Crystal  Symmetry  Method  Remark  Result
Sc4AuAg2Cd  R-3m, #166  r2SCAN meta-GGA  -  volume of the unit cell (hexagonal axes, Z = 3) 485.2 Å³
Ta6NiAl  Pm-3  HSE06 hybrid DFT  -  volume of the unit cell (Z = 1) 134.4 Å³
L12 HfPt3  Pm-3m, #221  HSE06 hybrid DFT  -  volume of the unit cell (Z = 1) 64.07 Å³
Mn4CoTe6  R-3, #148  HSE06 hybrid DFT  doubtful  volume of the unit cell (hexagonal axes) 835.9 Å³; number of formula units Z 3
Lu4Nb3VO16  C2  r2SCAN+rVV10  -  volume of the unit cell 559.2 Å³; number of atoms in the cell 48
Cu3PSe4  Pmn21, #31  PET-OMAD-S (machine-learned potential)  -  volume of the unit cell 318.8 Å³; number of atoms in the cell 16
WVN2  P4/mmm  GGA-PBEsol  doubtful  volume of the unit cell 37.24 Å³; number of formula units Z 1; volume per atom 9.311 Å³
MgCu2SiS2Se2  C2  r2SCAN meta-GGA  -  volume of the unit cell 322.4 Å³; number of atoms in the cell 16
Sr2LaIn  Fm-3m  GGA-PBE  -  volume of the unit cell (16 atoms) 612.0 Å³
Sn2GeSi5  P-42m, #111  DFT-LDA  -  volume of the unit cell 187.4 Å³; number of formula units Z 1; volume per atom 23.43 Å³
Bi2SbTe3  P3m1, #156  PBE+D3(BJ)  -  volume of the unit cell 392.1 Å³; number of atoms in the cell 12
Hf2SeS  Imma  GGA-PBEsol  -  volume of the unit cell 288.5 Å³; number of atoms in the cell 16
Zn4Se3S  R3m, #160  HSE06 hybrid DFT  -  volume of the unit cell (hexagonal axes) 536.2 Å³; number of formula units Z 3
(NO2)7Pd(NO)(PF6)8  Cm, #8  HSE06+D3  -  volume of the unit cell (160 atoms) 2029 Å³; volume per atom 12.68 Å³
CdCl2-type NiCl2  R-3m, #166  PBE+D3(BJ)  -  volume of the unit cell (hexagonal axes, 9 atoms) 175.9 Å³
ZnCd3O4  P-43m, #215  MACE-MPA-0 (machine-learned potential)  -  volume of the unit cell 125.6 Å³; number of formula units Z 1
Mn2PtBe2  I4/mmm, #139  r2SCAN+rVV10  -  volume of the unit cell (10 atoms) 117.5 Å³
Mn4O7  P-1, #2  r2SCAN+U  -  volume of the unit cell (Z = 2) 222.4 Å³
GdAl23TiGe5O48  P1, #1  r2SCAN meta-GGA  -  volume of the unit cell 781.6 Å³; number of formula units Z 1
BAl3As4  P-43m, #215  GFN1-xTB (tight binding)  -  volume of the unit cell (8 atoms) 154.7 Å³; volume per atom 19.33 Å³
Pd2InGa  Cmmm, #65  GGA-PBEsol  -  volume of the unit cell 126.1 Å³; number of formula units Z 2
InGa4As5  Cm  HSE06 hybrid DFT  -  volume of the unit cell (20 atoms) 479.4 Å³; volume per atom 23.97 Å³
Ta2NbCo9  P-3m1, #164  GGA-PBE  -  volume of the unit cell 143.7 Å³; number of atoms in the cell 12
WMoS2Se2  P3m1  CHGNet 0.3.0+D3(BJ) (machine-learned potential)  -  volume of the unit cell 111.8 Å³; number of formula units Z 1; volume per atom 18.64 Å³